* Pt2GeSi [Pmc2_1]: WC density of states within about 0.2 eV of the Fermi level 0.245 states/eV per atom
* MoTe2 (molybdenum(IV) telluride) [P-6m2]: DFT-HSE06 (remark: doubtful: it includes the strain energy of another functional's geometry) energy relative to the trigonal prismatic (2H) structure 2.32 meV/atom
* Ba2Mo3O10 [C2/m]: r²SCAN+U mean electron effective mass 4.90 electron masses
* Ca2Co2GaC [Immm]: DFT-r2SCAN resistivity times mean free path along worst axis 182 ×10⁻¹⁶ Ω m²
* Zr4IrPt7Ag4 [C2], distant pair: PET-MAD-S 1.6 (machine-learned potential) interaction energy of the pair (negative for attraction) 0.053 eV
* CsNa2BiBr6 [R3]: r²SCAN shifted to the HSE06 gap + SOC refractive index at long wavelengths 1.95, electronic permittivity 3.79, refractive index at 589 nm 2.06, birefringence at long wavelengths 0.001, birefringence at 589 nm 0.001, Abbe number 9.6
* orthorhombic GdScO3(110)/hexagonal GaN(10-10) heterostructure: r²SCAN+rVV10 with HSE06 band edges (remark: 4f levels left out) valence offset (film less substrate) -1.15 eV, conduction offset (film less substrate) 1.94 eV
* CrAsO4 (chromic arsenate) [I4_1md]: r²SCAN+U hole mass (in the ab plane) 4.2 m_e, hole mass (along c) 6.8 m_e
* V2CrRu [P4/mmm]: DFT-r2SCAN plasma frequency 4.91 eV, rms Fermi velocity 4.82 ×10⁵ m/s, resistivity times mean free path 10.6 ×10⁻¹⁶ Ω m², lowest plasma frequency 4.85 eV, highest plasma frequency 4.94 eV, resistivity times mean free path along best axis 10.5 ×10⁻¹⁶ Ω m²
* NiPd6In [P4/mmm]: DFT-r2SCAN states at the Fermi level per eV per atom of its element (Ni 3d) 1.66, states at the Fermi level per eV per atom of its element (Pd 4d) 0.89, states at the Fermi level per eV per atom of its element (In 5s) 0.12, states at the Fermi level per eV per atom of its element (In 5p) 0.19
* Sr2CuGe [R3m]: DFT (LDA) volume 30.4 Å³ per atom
* Mn2CoIn [P4mm]: PBEsol+DMFT largest lasting moment of a d shell in the paramagnet 3.544 μB, largest instantaneous moment of a d shell 3.707 μB
* Sr2Bi2Ti2OF2 [I4/mmm], neutral O monovacancy (V_O), O-rich: DFT-r2SCAN formation energy 5.90 eV
* LaGaV2O8 [P-3m1]: r²SCAN shifted to the HSE06 gap onset of direct absorption at 1 per μm 5.14 eV, computed onset above band gap 0.25 eV, onset of direct absorption at 10 per μm 5.22 eV, direct absorption at 589 nm 0.00 per μm, efficiency of an ideal solar cell 0.5 μm thick by direct absorption 0.0 %
* monoclinic As2Te3(100) deposited on P-AuBr(001): r²SCAN+rVV10 work of separation 0.19 J/m², shortest distance across 3.52 Å, interface dipole 0.09 eV
* HfNi5 [Cmmm], at the lattice parameters of HfPd5: PBEsol+SOC computed band gap 0.00 eV